Computed values

At the r2SCAN, from the Fermi surface level, Pd3Sb2Te2 (space group R-3m, rhombohedral) shows a r2SCAN mean plasma frequency ω_p of 3.84 eV.